Simulation summary

Q: What does PBE activation and segregation energies in a Korhonen-type stress, solute and void model give for Cu–0.12% Zr with a grain size of 130 nm and Σ5(310) grain boundaries?
A: The log₁₀ of the lifetime τ in hours is 6.39.